Simulation summary

| compound | space group | functional | remark | result |
|---|---|---|---|---|
| VNa8P4 | Fd-3m, no. 227 | r2SCAN | - | E_form -0.55 eV atom⁻¹ |
| Fe2TlRbCl8 | C2/m, no. 12 | r2SCAN+U+rVV10 | - | average Bader volume per Rb atom 28.8 Å3; average Bader volume per Tl atom 32.6 Å3; average Bader volume per Fe atom 11.1 Å3; average Bader volume per Cl atom 33.1 Å3 |
| amorphous Ti85Zr15 oxide | - | r2SCAN+rVV10 | a learned potential made the glass | k_min(300 K) in the Cahill-Pohl model 1.2 W/m·K; high-temperature k_min from the Cahill model 1.4 W/m·K; longitudinal speed of sound 6.35 km s⁻¹; v_T 3.34 km s⁻¹ |
| PtKCsS2 | Imm2, no. 44 | r2SCAN+rVV10 shifted to the HSE06 gap | - | computed blueshift of the absorption onset from the bandgap 0.63 eV; E_onset (direct absorption, α = 10/μm) 3.52 eV; direct absorption coefficient at 589 nm 0.00 per μm; theoretical maximum power conversion efficiency of a 0.5 μm thick solar cell from direct absorption 3.5 % |
| Li2SnO3 | Cmmm | HSE06 | - | computed minimum direct energy gap 4.490 eV |
| F-43m GaAs(100) with an Imm2 Cu2SnTe3(010) overlayer | - | r2SCAN+rVV10 with HSE06 band edges | this method failed a lab check: a barrier's change between two metals on one substrate | φ_Bn 0.732 eV; φ_Bp 0.574 eV |
| Ga3Sr3Ge2SbO14 | P321, no. 150 | r2SCAN | - | B_0 107 GPa |
| Au2RhBa6O | P2_1/c, no. 14 | r2SCAN | - | E_form -0.90 eV atom⁻¹ |
| Cs2HgTiS4 | Fddd | r2SCAN+rVV10 | - | magnitude of e²qQ/h at the Ti site 12.3 MHz; highest nuclear quadrupole resonance frequency of titanium 2.56 MHz; main component V_zz of the EFG tensor at S 9.16 ×10²¹ V/m²; (V_xx − V_yy)/V_zz at the S site 0.18; magnitude of e²qQ/h at the S site 15.4 MHz; highest nuclear quadrupole resonance frequency of sulfur 7.73 MHz |
| HfMo6S8 | R-3 | r2SCAN | - | computed Kane energy at the minimum direct band gap 0.30 eV |
| ZnHf5Sb3 | P6_3/mcm, no. 193 | AM05 | - | average DOS within approximately ±0.4 eV of the Fermi level 0.479 states/eV per atom |
| Pnma Pd3B(001) on F-43m SiC(110) | - | r2SCAN+rVV10 | this method failed a lab check: work of separation | W_sep 3.40 J/m^2 |